First-principles data

Within DFT (r2SCAN), a neutral O vacancy in ZnWO4 (P2/c) (site 4g at 0.28 0.39 0.06, O-rich) is found to have a unrelaxed formation energy of 5.48 eV and a change of net moment of 0.0 μB.

The 119Sn Mössbauer spectrum of Zr₂NbSn (P4/mmm) was studied in DFT (r2SCAN), where its isomer shift against CaSnO3 or SnO2 (Sn) equals 1.67 mm/s, its quadrupole splitting (Sn) equals 0.46 mm/s, its field gradient Vzz (Sn) equals -5.57 ×10²¹ V/m² and its field gradient's asymmetry (Sn) equals 0.00.

KVSe₂ (P6₃/mmc) was studied in DFT (PBEsol), where its lowest optical phonon at the zone centre (negative if imaginary) equals 44.98 cm⁻¹.

YbMgGa₄ (P-6m2) was studied in DFT (r2SCAN), where its electrons per atom (filled shells, Ga 4p) equals 2.3 and its band centre from the Fermi level (filled shells, Ga 4p) equals -3.49 eV.

LaNiSb (P6₃/mmc) was studied in hybrid DFT (HSE06), where its theoretical band gap equals 0.0 eV.

Na2MnSiO4 (Pc) was studied in r2SCAN+U, where its elastic constant (C46) equals 0.3 GPa.

Within r2SCAN+rVV10 with HSE06 band edges, Te on Zn's site in Zn3BeTe4 (I-42m) (site 2a at 0 0 0) is found to have a transition level above valence band (+2/+1) of 0.07 eV, a transition level below conduction band (+2/+1) of 2.71 eV, a transition level above valence band (+1/0) of 0.55 eV, a transition level below conduction band (+1/0) of 2.23 eV, a transition level above valence band (0/-1) of 1.45 eV and a transition level below conduction band (0/-1) of 1.33 eV.

Within r2SCAN+rVV10, the CuAl₂(101) [I4/mcm]/Pd₂B(110) [Pnnm] interface is found to have a work of separation of 2.70 J/m², a shortest distance across of 2.45 Å and a contact potential of 0.29 eV.

Within DFT (r2SCAN), NbRuPd2 (Pmma) is found to have a unscreened plasma energy of free electrons of 4.33 eV, a least unscreened plasma energy over polarisations of 3.28 eV, a lowest plasmon of 9.76 eV, a sunlight absorbed by an opaque piece of 34 %, a daylight through a 10 nm film of 10 % and a width of hyperbolic range of 0.00 eV.

Within r2SCAN+rVV10, LiPdPaS₃ (Cmcm) is found to have a theoretical band gap of 0.8 eV.

CaAgSeBr (R-3m) was studied in r2SCAN+rVV10, where its distance to the next valence band equals 0.00 eV.

Within DFT (r2SCAN), LaRuSiO5 (P21) is found to have a volume of 12 Å³ per atom.

Within PET-OMat-S (machine-learned potential), Ga₅InP₄Sb₂ (Pmm2) is found to have a shear modulus (Hill average) of 36.98 GPa, a Young's modulus (Hill average) of 91.87 GPa, a Poisson's ratio (Hill average) of 0.242, a Vickers hardness (empirical estimate) of 5.584 GPa, a longitudinal speed of sound in a polycrystal of 4.822 km/s and a transverse speed of sound in a polycrystal of 2.813 km/s.

RbZnP (P-6m2) was studied in DFT (LDA), where its elastic constant C13 equals 11.73 GPa, its elastic constant C33 equals 63.85 GPa, its elastic constant C44 equals 18.01 GPa, its Poisson's ratio (Hill average) equals 0.229, its longitudinal speed of sound in a polycrystal equals 4.506 km/s and its transverse speed of sound in a polycrystal equals 2.671 km/s.

Within r2SCAN+rVV10, K₂Cu₂ThSe₄ (C2/m) is found to have an electrons per atom (filled shells, K 3p) of 6.0, a band centre from the valence band top (filled shells, K 3p) of -14.45 eV, an electrons per atom (filled shells, Cu 3d) of 9.8, a band centre from the valence band top (filled shells, Cu 3d) of -1.99 eV, an electrons per atom (filled shells, Th 6d) of 2.4 and an electrons per atom (filled shells, Th 5f) of 0.7.

F-43m ZnSe(110) on P21/c Ca3WO6(010) was studied in r2SCAN+rVV10, where its work of separation equals 1.12 J/m², its shortest distance across equals 1.92 Å and its interface dipole equals 1.14 eV.

Within DFT (r2SCAN), Y4Cu6MnS10 (P-1) is found to have a field gradient Vzz (Mn) of -2.30 ×10²¹ V/m², a field gradient's asymmetry (Mn) of 0.24, a quadrupole coupling size (Mn) of 18.4 MHz and a highest NQR line (Mn) of 5.45 MHz.

Zr₃Rh₂Ir (Cmmm) was studied in DFT (r2SCAN), where its width of hyperbolic range equals 0.00 eV and its mean interband ε2 from 800 to 2500 nm equals 27.

Within DFT (LDA), BaSrNi₂Zn₂Si₄ (C222) (remark: doubtful: it includes the strain energy of another functional's geometry) is found to have an energy of formation of -0.4 eV per atom.

Within r2SCAN+rVV10, Pnnm FeP2(101) on F-43m CdS(100) is found to have a work of separation of 1.62 J/m², a shortest distance across of 2.10 Å and an interface dipole of -1.34 eV.

Sc₄Ni₃Al₁₆ (P4/mmm) was studied in DFT (r2SCAN), where its theoretical band gap equals 0.0 eV.

Pd₃TlH (Pm-3m) was studied in DFT (r2SCAN), where its volume equals 14 Å³ per atom.

Y₄Al₆O₁₅ (C2/c) was studied in DFT (r2SCAN), where its bulk modulus equals 110 GPa.

Y2I3 (C2/m) was studied in r2SCAN+rVV10, where its energy above hull equals 27 meV/atom, its cohesive energy equals 3.93 eV/atom, its density equals 4.79 g/cm³ and its formation energy with spin-orbit coupling equals -1.301 eV/atom.

Within DFT (r2SCAN), Mg₃Rh₃Si₈ (F-43m) is found to have a bulk modulus of 125 GPa.

ordered PbSe₀.₇₅Te₀.₂₅(100) surface (Imm2) (12.4 Å slab) was studied in HISS+SOC, where its theoretical band gap equals 0.8 eV.

PbTi(PO₄)₂ (C2/c) was studied in DFT (r2SCAN), where its field gradient Vzz (Pb) equals 7.27 ×10²¹ V/m², its field gradient's asymmetry (Pb) equals 0.74, its field gradient Vzz (Ti) equals -4.47 ×10²¹ V/m², its field gradient's asymmetry (Ti) equals 0.15, its quadrupole coupling size (Ti) equals 26.7 MHz and its highest NQR line (Ti) equals 5.71 MHz.

A random alloy of Al₀.₁₂₅B₀.₈₇₅N (P6₃/mmc) was studied in hybrid DFT (HSE06) (remark: The cell didn't keep the structure that is given, since its atoms moved up to 1.1 Å from their sites, so its values are those of a distorted form), where its theoretical band gap with spin-orbit coupling equals 4.97 eV.

MgRu₂Sb (Fm-3m) was studied in DFT (r2SCAN), where its unscreened plasma energy of free electrons equals 5.73 eV, its lowest plasmon equals 1.36 eV, its width of clear window above plasmon equals 0.00 eV, its sunlight absorbed by an opaque piece equals 47 %, its daylight through a 10 nm film equals 26 % and its mean interband ε2 from 800 to 2500 nm equals 3.1.

Within hybrid DFT (HSE06), a (110) film of IrCoCuAl (approximately 8 Å thick, with Ga on the outermost Al sites) (remark: doubtful) is found to have a work function of 4.7 eV.

HoCrO₄F (C2/m) was studied in DFT (r2SCAN), where its electron density of states mass equals 2.2 m_e, its effective density of conduction states at 300 K equals 8e+19 per cm³, its distance to the next conduction band equals 0.13 eV, its hole mass equals 7.7 m_e, its hole density of states mass equals 12 m_e and its effective density of valence states at 300 K equals 1e+21 per cm³.

Within DFT (r2SCAN), ordered CoGe₀.₅Si₀.₅ (P2₁) is found to have an electrons per atom (filled shells, Co 3d) of 8.1, a band centre from the Fermi level (filled shells, Co 3d) of -2.03 eV, an electrons per atom (filled shells, Ge 4s) of 1.3, a band centre from the Fermi level (filled shells, Ge 4s) of -9.88 eV, an electrons per atom (filled shells, Ge 4p) of 2.9 and a band centre from the Fermi level (filled shells, Ge 4p) of -5.23 eV.